DFT results

Cr₄Ga in I4/m was studied in LDA, where its unit cell volume (Z = 2) equals 113.0 Å³ and its volume per atom equals 11.30 Å³.